CaCl<sub>2</sub>(010) (Pnnm) on top of SrAu<sub>2</sub>O<sub>4</sub>(100) (I4<sub>1</sub>/a)
functional: r2SCAN+rVV10
W<sub>sep</sub>: 1.44 J m-2
shortest nearest-neighbour distance across the interface: 2.14 Å
interface dipole barrier: 0.868 eV

ZnO(10-10) (P6<sub>3</sub>mc) on top of YVO<sub>4</sub>(110) (I4<sub>1</sub>/amd)
functional: r2SCAN+rVV10
W<sub>sep</sub>: 1.04 J m-2
shortest nearest-neighbour distance across the interface: 2.06 Å
interface dipole barrier: -0.61 eV

Al(111) (Fm-3m) on top of Ti<sub>5</sub>Te<sub>4</sub>(110) (I4/m)
functional: r2SCAN+rVV10
W<sub>sep</sub>: 1.00 J m-2
shortest nearest-neighbour distance across the interface: 2.78 Å
contact potential difference Φ(Al) − Φ(Ti<sub>5</sub>Te<sub>4</sub>): 0.279 eV

LaCd(110) (Pm-3m) on top of BeTe(110) (F-43m)
functional: r2SCAN+rVV10
remark: this method failed a lab check: work of separation
W<sub>sep</sub>: 1.19 J m-2